Computed values

## Be2La2O5 (C2/c)
DFT-r2SCAN results
heat capacity Cv at 50 K: 27.0 J/(mol K)
heat capacity Cv at 100 K: 64.8 J/(mol K)
heat capacity Cv at 200 K: 123.3 J/(mol K)
heat capacity Cv at 298 K: 160.2 J/(mol K)
heat capacity Cv at 600 K: 203.4 J/(mol K)
heat capacity Cv at 1000 K: 216.0 J/(mol K)

## Zr3NiS6 (R-3)
DFT-r2SCAN results
energy above the convex hull: 61 meV atom⁻¹
atomization energy per atom: 5.52 eV atom⁻¹
N(EF): 0.34 per eV per atom
band-structure Sommerfeld coefficient γ_band: 8.0 mJ/(mol K²)
theoretical density: 4.42 g/cc

## SnNiSc (F-43m)
PET-OMAD-S (machine-learned potential) results
lowest optical phonon frequency at Γ (imaginary shown as negative): 176.1 1/cm
mean coefficient of linear thermal expansion at T = 300 K: 12.84 ×10⁻⁶ K⁻¹
Grüneisen parameter at 300 K: 1.806
isobaric heat capacity at 300 K: 72.63 J/(mol K)
standard entropy at 298.15 K: 103.59 J/(mol K)

## C46N30Si16B8 glass (mass density 2.898 g cm⁻³)
r2SCAN+rVV10 results
remark: a learned potential made the glass; the alloy has partly unmixed
vibrational entropy S_vib at 300 K: 0.874 k_B per atom
zero point energy EZP: 142 meV atom⁻¹

## RhCo3Ru2 (Pmm2)
PBEsol+DMFT results
Sommerfeld coefficient: 48.180 mJ/(mol K²)

## AlCr2Ta2C3 (P63/mmc), (0001) biaxial strain, ε∥ = +1%, ε⊥ = 0
PBEsol+DMFT results
Sommerfeld coefficient: 20.720 mJ/(mol K²)

## GaMnCu2S4 (I-42m)
DFT-r2SCAN results
phonon entropy at 50 K: 26.4 J/(mol K)
phonon entropy at 100 K: 78.4 J/(mol K)
phonon entropy at 200 K: 171.2 J/(mol K)
phonon entropy at 298 K: 240.0 J/(mol K)
phonon entropy at 600 K: 372.0 J/(mol K)
phonon entropy at 1000 K: 472.8 J/(mol K)

## Ca3Bi2O7 (Cmc21)
DFT-r2SCAN results
energy above the convex hull: 64 meV atom⁻¹
atomization energy per atom: 4.72 eV atom⁻¹
N(EF): 0.21 per eV per atom
band-structure Sommerfeld coefficient γ_band: 5.9 mJ/(mol K²)
theoretical density: 6.10 g/cc
formation energy per atom including spin-orbit coupling: -2.083 eV atom⁻¹

## Ni7Ca3B2 (P63/mmc)
PBEsol+DMFT at 600 K with a fixed double counting results
minimum of the magnetic-ion character at the VBM and at the CBM (DMFT, 0 if gapless or if the gap is set by a wide band): 0.00 %
electronic heat capacity coefficient by DMFT: 7.7 mJ/(mol K²)

## HfVS3Se (P3m1)
PBEsol+DMFT results
Sommerfeld coefficient: 30.132 mJ/(mol K²)

## AuNi2Pd9 (P4/mmm)
PBEsol+DMFT results
Sommerfeld coefficient: 47.80 mJ/(mol K²)

## PtNi2Co2 (C2/m)
DFT-r2SCAN results
energy above the convex hull: 37 meV atom⁻¹
atomization energy per atom: 4.94 eV atom⁻¹
N(EF): 0.95 per eV per atom
band-structure Sommerfeld coefficient γ_band: 11.25 mJ/(mol K²)
theoretical density: 12.18 g/cc
formation energy per atom including spin-orbit coupling: -0.054 eV atom⁻¹